DFT results

r²SCAN predicts that Hf on the Zr site paired with an O monovacancy in m-zirconia has a lowest energy found relative to the nearest-neighbour configuration for defects 3.61 Å apart in charge state +2 of 0.05 eV, a lowest energy found relative to the nearest-neighbour configuration for defects 3.75 Å apart in charge state +2 of 0.01 eV, a lowest energy found relative to the nearest-neighbour configuration for defects 3.96 Å apart in charge state +2 of 0.02 eV, a lowest energy found relative to the nearest-neighbour configuration for defects 4.31 Å apart in charge state +2 of 0.01 eV, a lowest energy found relative to the nearest-neighbour configuration for defects 4.57 Å apart in charge state +2 of 0.01 eV and a lowest energy found relative to the nearest-neighbour configuration for defects 4.81 Å apart in charge state +2 of 0.02 eV.

r²SCAN gives In on the Ga site paired with Se on the As site in gallium arsenide (GaAs) a lowest energy found relative to the nearest-neighbour configuration for defects 4.7 Å apart in charge state +1 of 0.10 eV.

r²SCAN predicts that Sc on the Mg site paired with an O monovacancy in magnesium oxide (MgO) has a lowest energy found relative to the nearest-neighbour configuration for defects 3.64 Å apart in charge state +3 of -0.56 eV and a lowest energy found relative to the nearest-neighbour configuration for defects 4.7 Å apart in charge state +3 of -0.64 eV.

r²SCAN predicts that Mg on the Zn site paired with N on the O site in zinc oxide (ZnO) has a lowest energy found relative to the nearest-neighbour configuration for defects 3.23 Å apart in charge state -1 of -0.37 eV, a lowest energy found relative to the nearest-neighbour configuration for defects 3.79 Å apart in charge state -1 of -0.35 eV and a lowest energy found relative to the nearest-neighbour configuration for defects 4.57 Å apart in charge state -1 of -0.35 eV.